Computed values

compound  symmetry  theory  ΔE_f [eV/atom]
monoclinic Zn2S3  P21  r2SCAN+rVV10  -0.8